Simulation summary

According to r2SCAN+rVV10, Bi1 Pd2 Sr2 (Immm) has an imaginary dielectric function ε2 (interband only) at 0.5 eV of 10, an imaginary dielectric function ε2 (interband only) at 0.75 eV of 6.5, an imaginary dielectric function ε2 (interband only) at 1 eV of 10, an imaginary dielectric function ε2 (interband only) at 1.25 eV of 13, an imaginary dielectric function ε2 (interband only) at 1.5 eV of 14 and an imaginary dielectric function ε2 (interband only) at 2 eV of 17.
At the r2SCAN level, AlCr on amorphous Al2O3 (remark: a learned potential made the glass; this method failed a lab check: effective work function on HfO₂) shows a WF_eff of 3.67 eV.